Simulation summary

crystal, space group, system, functional, result
Sc2HfIr2, P-3m1, +0.75% uniaxial strain along [11-20], DFT-PBEsol, lowest q = 0 optical phonon frequency ν_opt (minus sign if imaginary) 120.3 1/cm
K2CoF2Br2, C2/m, -, DFT-HSE06, lowest q = 0 optical phonon frequency ν_opt (minus sign if imaginary) 64.50 1/cm
Mg2Co2Si, P4/mbm, -, DFT-r2SCAN, lowest q = 0 optical phonon frequency ν_opt (minus sign if imaginary) 135.1 1/cm
MoNi2, Cmcm, -, DFT-HSE06, lowest q = 0 optical phonon frequency ν_opt (minus sign if imaginary) 99.36 1/cm
Ru7Ni, Fm-3m, -, SevenNet-0 (machine-learned potential), lowest q = 0 optical phonon frequency ν_opt (minus sign if imaginary) -101.9 1/cm
CN6O, Pnma, at 8 GPa, HSE06+D3(BJ), lowest q = 0 optical phonon frequency ν_opt (minus sign if imaginary) 49.30 1/cm
AlSc2Hf, P4/mmm, -, DFT-PBEsol, lowest q = 0 optical phonon frequency ν_opt (minus sign if imaginary) 133.9 1/cm; e-ph resistivity at 300 K (I ∥ ab) 34.72 uOhm cm; ρ_ph(300 K) along c 54.59 uOhm cm; electron-phonon mass enhancement parameter λ 0.430; electron MFP at 300 K 3.687 nm
LaPt2Al3, P6/mmm, -, PET-OMAD-S (machine-learned potential), lowest q = 0 optical phonon frequency ν_opt (minus sign if imaginary) 78.04 1/cm
AlB4N3P2, Imm2, -, GFN1-xTB (tight binding), lowest q = 0 optical phonon frequency ν_opt (minus sign if imaginary) 150.0 1/cm
SrMgS2O8, P-3m1, -, DFT-PBEsol, lowest q = 0 optical phonon frequency ν_opt (minus sign if imaginary) -50.07 1/cm; average electronic part of the relative permittivity 2.549; isotropically averaged refractive index n(λ → ∞) 1.597; birefringence (n_e − n_o) -0.032
Cd5Se3Te2, R3m, "+1.5% uniaxial strain along [0001], other dimensions held", DFT-r2SCAN, lowest q = 0 optical phonon frequency ν_opt (minus sign if imaginary) 21.84 1/cm
Mg2Cd3S5, Imm2, +1% biaxial strain in the (100) plane, DFT-PBEsol, lowest q = 0 optical phonon frequency ν_opt (minus sign if imaginary) 42.78 1/cm; average electronic part of the relative permittivity 5.297; isotropically averaged refractive index n(λ → ∞) 2.301
Zr2Fe, Cmcm, -, DFT-PBEsol, lowest q = 0 optical phonon frequency ν_opt (minus sign if imaginary) 79.39 1/cm
Ga3BP4, P-4m2, +1.5% biaxial strain in the (001) plane, DFT (LDA), lowest q = 0 optical phonon frequency ν_opt (minus sign if imaginary) 86.34 1/cm
Ca2Au2PSb, P3m1, at 3 GPa, DFT-r2SCAN, lowest q = 0 optical phonon frequency ν_opt (minus sign if imaginary) 56.72 1/cm
GeSi3, R3m, -, PET-OMAD-S (machine-learned potential), lowest q = 0 optical phonon frequency ν_opt (minus sign if imaginary) 65.59 1/cm